Computed values

Compound	Space group	Method	Result
Tl2Bi2NpS6	C2/m	r2SCAN+rVV10	spontaneous magnetization 0.11 T
trigonal CrS2	P-3m1	r2SCAN+rVV10	spontaneous magnetization 0.48 T; degree of spin polarisation at the Fermi energy 70 %
cubic Be13Eu	Fm-3c	DFT (r2SCAN)	spontaneous magnetization 0.60 T; degree of spin polarisation at the Fermi energy 57 %
pyrite-type NiSe2	-	DFT (r2SCAN)	spontaneous magnetization 0.00 T; energy of the lowest non-ferromagnetic order relative to the ferromagnetic state -122 meV per magnetic atom
Ca8In2Bi	C2/m	DFT (r2SCAN)	spontaneous magnetization 0.039 T; degree of spin polarisation at the Fermi energy 25 %
V4GeC2Sb	P-6m2	DFT (r2SCAN)	spontaneous magnetization 0.12 T; degree of spin polarisation at the Fermi energy 14 %
orthorhombic EuLi2Si	Pmmn	DFT (r2SCAN)	spontaneous magnetization 0.94 T; degree of spin polarisation at the Fermi energy 92 %
orthorhombic Ag2MgSr6	Immm	DFT (r2SCAN)	spontaneous magnetization 0.022 T; degree of spin polarisation at the Fermi energy 3 %
tetragonal CeN2PaSe	I4mm	DFT (r2SCAN)	spontaneous magnetization 0.12 T; degree of spin polarisation at the Fermi energy 95 %
monoclinic Cl2F2FeRb2	C2/m	r2SCAN+U	spontaneous magnetization 0.29 T
Y3Sc5	P4/mmm	DFT (r2SCAN)	spontaneous magnetization 0.018 T; degree of spin polarisation at the Fermi energy -4 %
Fe2CoAl	Pmmm	DFT (r2SCAN)	spontaneous magnetization 1.55 T; degree of spin polarisation at the Fermi energy -45 %